DFT results

According to MACE-MPA-0 (machine-learned potential), BaSrHfZrO6 (F-43m) has a unit cell volume (40 atoms) of 592.6 Å³.